Np2O2BrCl (P4mm) by DFT-r2SCAN → energy of formation -3.1 eV/atom
Ta2V2CN3 (P3m1) by DFT-HSE06 (remark: doubtful: it includes the strain energy of another functional's geometry) → energy of formation -0.6 eV/atom
Y3Sc2InN6 (C2/m) by DFT-HSE06 → energy of formation -1.5 eV/atom
Ti2CBi2 (R-3m) by DFT-r2SCAN → energy of formation -0.5 eV/atom
Li2SiO3 (Cmc21) by DFT-PBEsol → energy of formation -2.6 eV/atom; vs lab value: formation enthalpy -1649.5 kJ/mol (orthorhombic, 298.15 K)
TbGa3 (P63/mmc) by DFT-r2SCAN → energy of formation -0.6 eV/atom
InGaSeS (P-3m1) by r²SCAN+rVV10 → energy of formation -0.7 eV/atom
OsGa2 (Fddd) by DFT-r2SCAN → energy of formation -0.2 eV/atom
TaCu3 (Fm-3m) by DFT-r2SCAN → energy of formation 0.1 eV/atom
Ti6Nb2V (C2/m) by DFT-r2SCAN → energy of formation 0.0 eV/atom
InIrSe3 (C2/m) by DFT-r2SCAN → energy of formation -0.5 eV/atom
La2HfO5 (Pnma) by DFT-r2SCAN → energy of formation -3.8 eV/atom
Ca3Cu2O4F2 (I4/mmm) by DFT-r2SCAN → energy of formation -2.6 eV/atom
Pt2PdAl (Fmmm) by DFT-r2SCAN → energy of formation -0.7 eV/atom
Sc2Zr7N10 (P6_3/mmc) by DFT-r2SCAN → energy of formation -1.9 eV/atom
MgAsP (Pna21) by DFT-PBEsol → energy of formation -0.3 eV/atom
Ba2VO3 (C2/m) by DFT-PBEsol → energy of formation -2.1 eV/atom
Ta24Os5Ir3 (Im-3) by DFT-r2SCAN → energy of formation -0.4 eV/atom
LaRhIn2 (Cmcm) by DFT-HSE06 → energy of formation -0.8 eV/atom
SrCa2InO (P4/mmm) by r²SCAN+rVV10 → energy of formation -1.6 eV/atom
kravtsovite (PdAg2S) by DFT-HSE06 → energy of formation -0.2 eV/atom
Sc2TeSe2 (C2/m) by DFT-r2SCAN → energy of formation -1.8 eV/atom
TlSr3NiO6 (C2/c) by r²SCAN+U → energy of formation -2.2 eV/atom
ZrSnPtSe6 (P3m1) by DFT (LDA) → energy of formation -0.7 eV/atom
LaAuOS (P21) by DFT-r2SCAN → energy of formation -2.1 eV/atom
Rb2AgNbTe4 (Fddd) by r²SCAN+rVV10 → energy of formation -0.8 eV/atom
CsV(PO4)2 (C2/m) by DFT-r2SCAN → energy of formation -2.4 eV/atom
rock salt mercury monoxide (Fm-3m), started as I4/mmm by DFT-PBEsol → energy of formation -0.3 eV/atom; vs lab value: HgO (yellow, orthorhombic, Pnma): formation enthalpy -90.83 kJ/mol (298 K)
RbNaInI3 (P2_1/m) by r²SCAN+rVV10 → energy of formation -1.2 eV/atom
KBiTeS (F-43m) by r²SCAN+rVV10 → energy of formation -0.8 eV/atom
Ba6InI5 (C2/m) by r²SCAN+rVV10 → energy of formation -1.5 eV/atom
Sc2NO (R-3m) by DFT-HSE06 (remark: doubtful: it includes the strain energy of another functional's geometry) → energy of formation -2.7 eV/atom